First-principles data

formula; symmetry; functional; remark; result
In8 Pb1 Sn1; C2/m; LDA; -; "unit cell volume 508.1 Å³; number of atoms in the cell 20"
Ca2 K1 S12 Sr2 Ta3; I-42d; r2SCAN; -; unit cell volume (80 atoms) 2318 Å³
Nb2 O6 V1; P42/mnm; r2SCAN+U; -; "unit cell volume (18 atoms) 207.9 Å³; volume per atom 11.55 Å³"
Pb2FeNbO6; P4/mmm; r2SCAN; -; "unit cell volume 128.5 Å³; number of atoms in the cell 10"
ordered In0.5Ga0.5S; R3m; PET-MAD-S 1.6+D3(BJ) (machine-learned potential); -; unit cell volume (hexagonal axes, 12 atoms) 284.4 Å³
F1 Li2 O2 Rh1; P-3m1; PET-OMat-S (machine-learned potential); -; "unit cell volume 56.60 Å³; number of atoms in the cell 6; volume per atom 9.434 Å³"
Ag1 Hg2 In1 S4; Cm; r2SCAN; -; "unit cell volume 405.9 Å³; number of formula units Z 2"
La1 O4 Y1; P21/m; r2SCAN+rVV10; -; "unit cell volume 168.2 Å³; number of formula units Z 2; volume per atom 14.02 Å³"
Ag2 In2 Se3 Te1; C2; r2SCAN+D3(BJ); -; "unit cell volume 463.7 Å³; number of atoms in the cell 16"
InGa2AlP4; Cm; GFN1-xTB (tight binding); -; "unit cell volume 366.6 Å³; number of formula units Z 2; volume per atom 22.91 Å³"
Si2CGe; I-42d; GFN1-xTB (tight binding); -; unit cell volume (16 atoms) 257.7 Å³
YAlN2; P3m1; PBEsol; -; "unit cell volume 56.34 Å³; number of atoms in the cell 4"
Fe2 Ir1; C2/m; r2SCAN; -; unit cell volume (Z = 4) 154.4 Å³
rutile tin dioxide; -; PBE+D3(BJ); -; unit cell volume (Z = 2) 75.92 Å³
MgMnO2; P4/mmm; PBEsol; not the ground state; unit cell volume (Z = 1) 39.46 Å³
In1 Ir2 Y2; Immm; PET-OMat-S (machine-learned potential); -; "unit cell volume 217.3 Å³; number of formula units Z 2; volume per atom 21.73 Å³"
Al2NP; P3m1; SevenNet-l3i5 (machine-learned potential); -; unit cell volume (Z = 1) 58.77 Å³
fluorite-type AuIn2; -; r2SCAN; -; "unit cell volume 284.3 Å³; number of formula units Z 4"
Co1 Fe1 Pd2; P4/mmm; r2SCAN; -; "unit cell volume 53.72 Å³; number of atoms in the cell 4; volume per atom 13.43 Å³"
Ga1 In1 O3; Cmc21; rev-vdW-DF2; -; "unit cell volume 254.0 Å³; number of atoms in the cell 20"
Ag1 In3 K2 Se6; C2/c; BLYP; -; "unit cell volume 3266 Å³; number of atoms in the cell 96; volume per atom 34.02 Å³"
Cl2 P6 Se1 Si1; P21/c; r2SCAN+rVV10; -; "unit cell volume (80 atoms) 1894 Å³; volume per atom 23.68 Å³"
Ir2 Pd1 Pt1 Si4; Pm; PET-MAD-S 1.6 (machine-learned potential); -; "unit cell volume 116.2 Å³; number of formula units Z 1; volume per atom 14.53 Å³"
Hf3 Ir1 Rh2; P-3m1; r2SCAN; -; unit cell volume (Z = 1) 103.8 Å³
trinickel silicide; P63/mmc; r2SCAN; -; unit cell volume (8 atoms) 83.36 Å³
Sn4HfGe3; P3m1; PBE; -; "unit cell volume 250.7 Å³; number of atoms in the cell 8; volume per atom 31.34 Å³"
Cl1 Cs5 F4; C2/m; LDA; -; "unit cell volume 520.0 Å³; number of formula units Z 2"
Pd1 Ra1 Zn1; P4/nmm; r2SCAN; -; unit cell volume (Z = 2) 177.4 Å³
alpha-sodium tetraborate; -; HSE06+D3; -; "unit cell volume (Z = 4) 570.4 Å³; volume per atom 10.97 Å³"
SrIn2O4; I4/mmm; PBEsol+D3(BJ); -; "unit cell volume 190.2 Å³; number of atoms in the cell 14"
Ti2AlSn; P4/mmm; r2SCAN; -; unit cell volume (4 atoms) 70.00 Å³
Al1 Cu1 P2 Zn1; Pmmm; MACE-MPA-0 (machine-learned potential); -; "unit cell volume 92.70 Å³; number of atoms in the cell 5"